compound & symmetry & functional & remark & mixing energy relative to CsNa$_2$CuS$_2$ and RbNa$_2$CuS$_2$ in the I4/mmm structure [meV atom⁻¹] \\
\hline
CsRbNa4Cu2S4 & Cmmm & optB86b-vdW & doubtful: the cell and its end members may not have kept one structure & 0.829 \\